DFT results

When La3Ga5SiO14 (P3) is calculated with r²SCAN+SOC, the valence-band spin splitting is 1 meV and the CB spin splitting is 0.00 meV.
We ran r²SCAN+SOC on Rb3ScV2O8 (P-3m1) and found that its valence-band spin splitting is 0.00 meV, its valence-band spin-splitting constant is 0.00 eV Å, its CB spin splitting is 0.00 meV and its conduction-band spin-splitting coefficient α is 0.00 eV Å.
We ran r²SCAN+SOC on potassium calcium cadmium antimonide (KCa2Cd2Sb3) (#62) and found that its valence-band spin splitting is 0.00 meV, its valence-band spin-splitting constant is 0.00 eV Å, its CB spin splitting is 0.00 meV and its conduction-band spin-splitting coefficient α is 0.00 eV Å.
When MgGe2Se3 (#71) is calculated with r²SCAN+SOC, the valence-band spin splitting is 0.00 meV, the valence-band spin-splitting constant is 0.00 eV Å, the CB spin splitting is 0.00 meV and the conduction-band spin-splitting coefficient α is 0.00 eV Å.
We ran r²SCAN+SOC on Bi4O5I2 (#4) and found that its valence-band spin splitting is 15 meV, its CB spin splitting is 62 meV and its conduction-band spin-splitting coefficient α is 0.57 eV Å.
We ran r²SCAN+SOC on Rb2PtClF3 (Amm2) and found that its valence-band spin splitting is 8 meV, its valence-band spin-splitting constant is 0.10 eV Å and its CB spin splitting is 0.00 meV.
When Na3CuO2 (Ibam) is calculated with r²SCAN+SOC, the valence-band spin splitting is 0.00 meV, the valence-band spin-splitting constant is 0.00 eV Å, the CB spin splitting is 0.00 meV and the conduction-band spin-splitting coefficient α is 0.00 eV Å.
We ran r²SCAN+SOC on bismuth magnesium niobium oxide (Bi3Mg2Nb3O14) (#166) and found that its valence-band spin splitting is 0.00 meV, its valence-band spin-splitting constant is 0.00 eV Å, its CB spin splitting is 0.00 meV and its conduction-band spin-splitting coefficient α is 0.00 eV Å.
We ran r²SCAN+SOC on cesium potassium technetium oxide (Cs3K2TcO6) (#12) and found that its valence-band spin splitting is 0.00 meV, its valence-band spin-splitting constant is 0.00 eV Å, its CB spin splitting is 0.00 meV and its conduction-band spin-splitting coefficient α is 0.00 eV Å.
When vanadium cobalt iridium silicide (V2CoIrSi2) (#6) is calculated with r²SCAN+SOC, the valence-band spin splitting is 0.00 meV, the valence-band spin-splitting constant is 0.07 eV Å and the CB spin splitting is 0.00 meV.
When BaTiS3 (Cc) is calculated with r²SCAN+SOC, the valence-band spin splitting is 0.00 meV and the CB spin splitting is 0.00 meV.
When potassium titanium selenide (K2Ti2Se5) (#15) is calculated with r²SCAN+SOC, the valence-band spin splitting is 0.00 meV, the valence-band spin-splitting constant is 0.00 eV Å, the CB spin splitting is 0.00 meV and the conduction-band spin-splitting coefficient α is 0.00 eV Å.